DFT results

DFT-r2SCAN predicts that Fe3Co8Si5 [Pm-3m, No. 221] has a largest atomic magnetic moment of 3.12 μ_B, a μ_0M_s of 1.34 T, an absolute value of the spin polarization at E_F of 81 % and an energy of the lowest non-ferromagnetic order relative to the ferromagnetic state of 113 meV per magnetic atom. DFT-r2SCAN gives K4MnO4 [P-1, No. 2] (remark: the magnetic order is undecided) a largest atomic magnetic moment of 2.26 μ_B, a μ_0M_s of 0.00 T and an energy of the lowest non-ferromagnetic order relative to the ferromagnetic state of 0.0 meV per magnetic atom. r2SCAN+U predicts that RbVF3 [P63cm, No. 185] has a largest atomic magnetic moment of 2.21 μ_B, a μ_0M_s of 0.00 T and an energy of the lowest non-ferromagnetic order relative to the ferromagnetic state of -103.6 meV per magnetic atom. DFT-r2SCAN gives YMgFe2 [P63/mmc, No. 194] a largest atomic magnetic moment of 2.77 μ_B, a μ_0M_s of 0.00 T, an absolute value of the spin polarization at E_F of 0.00 % and an energy of the lowest non-ferromagnetic order relative to the ferromagnetic state of -9 meV per magnetic atom.